Computed values

r²SCAN predicts that Ga2N3P3Sc4 (No. 156) has a calculated band gap Eg of 0.5 eV.
HSE06 predicts that C10H16CoN2O4S4 (No. 14) has a calculated band gap Eg of 3.8 eV.
HISS gives AlGaNi2Pd2Pt2 (No. 47) (superlattice with a 1 + 1 repeat) a calculated band gap Eg of 0.0 eV.
SOGGA predicts that the (010) surface plane of Au2Ca2GaMg3 (No. 8) (d_slab = 10.9 Å) has a calculated band gap Eg of 0.0 eV.